La₆PtSe₅ (space group #12)
functional: r²SCAN+rVV10
real part of the dielectric function at 633 nm: -1.0
imaginary permittivity ε″ at 633 nm: 3.2

Ti₄AuC₂P (space group #187)
functional: r²SCAN
real part of the dielectric function at 633 nm: 2.0
imaginary permittivity ε″ at 633 nm: 13

CaYCo₄ (space group #216)
functional: r²SCAN
real part of the dielectric function at 633 nm: -9.8
imaginary permittivity ε″ at 633 nm: 22

Sc₃Ru₃SiSb₂ (space group #189)
functional: r²SCAN
real part of the dielectric function at 633 nm: 8.3
imaginary permittivity ε″ at 633 nm: 20

Y₃CuAu₂ (space group #164)
functional: r²SCAN
real part of the dielectric function at 633 nm: -3.8
imaginary permittivity ε″ at 633 nm: 5.2

YRh₂Ge (space group #194)
functional: r²SCAN
real part of the dielectric function at 633 nm: -6.3
imaginary permittivity ε″ at 633 nm: 22

Mg3Ir4Al (space group P4/mmm)
functional: r²SCAN
real part of the dielectric function at 633 nm: -4.4
imaginary permittivity ε″ at 633 nm: 11

LaCo₂Zn (space group #166)
functional: r²SCAN
real part of the dielectric function at 633 nm: -5.0
imaginary permittivity ε″ at 633 nm: 18